Calculated properties

Task: estimate the PBEsol+DMFT result for HfNiPtPd in Pmmm.
Answer: Sommerfeld coefficient 2.028 mJ/(mol K²)

Q: What does PBEsol+DMFT give for Ta12Cr in R-3m?
A: The Sommerfeld coefficient is 23.09 mJ/(mol K²).

Q: What does r²SCAN give for RhBO3 in R-3c?
A: The constant-volume heat capacity at 50 K is 4.0 J/(mol K), the constant-volume heat capacity at 100 K is 20.5 J/(mol K), the constant-volume heat capacity at 200 K is 52.0 J/(mol K), the constant-volume heat capacity at 298 K is 73.5 J/(mol K), the constant-volume heat capacity at 600 K is 103.5 J/(mol K) and the constant-volume heat capacity at 1000 K is 116.0 J/(mol K).

Q: What does r²SCAN give for FeOsZn in P4/nmm?
A: The energy above the ground-state hull is 122 meV/atom, the cohesive energy is 4.66 eV per atom, the electronic density of states at the Fermi level N(EF) is 0.40 per eV per atom, the γ_bare is 2.82 mJ/(mol K²), the ρ_calc is 12.83 g/cc and the energy of formation including the spin-orbit interaction is 0.089 eV per atom.

In the lab, NbN (phase not stated) shows a Sommerfeld coefficient of 2.6 mJ/(mol K²) (low-temperature specific heat).
Task: estimate the PBEsol+DMFT result for δ′-NbN in P6_3/mmc.
Answer: Sommerfeld coefficient 1.052 mJ/(mol K²)

Task: estimate the r²SCAN result for SrRuIrGa2 in I-4m2.
Answer: energy above the ground-state hull 64 meV/atom, cohesive energy 4.63 eV per atom, electronic density of states at the Fermi level N(EF) 0.56 per eV per atom, γ_bare 6.60 mJ/(mol K²), ρ_calc 9.00 g/cc and energy of formation including the spin-orbit interaction -0.447 eV per atom

Q: What does r²SCAN give for La2Ni4GeP3 in P4mm?
A: The energy above the ground-state hull is 34 meV/atom, the cohesive energy is 5.03 eV per atom, the electronic density of states at the Fermi level N(EF) is 0.46 per eV per atom, the γ_bare is 10.8 mJ/(mol K²) and the ρ_calc is 7.08 g/cc.

Q: What does PBEsol+DMFT at 600 K with a fixed double counting give for FeAlSi in Cmce?
A: The magnetic-ion PDOS normalized to the total DOS at the poorer DMFT gap edge (0 when the gap is absent or determined by a wide band) is 0.00 % and the electronic heat capacity coefficient by DMFT is 18.3 mJ/(mol K²).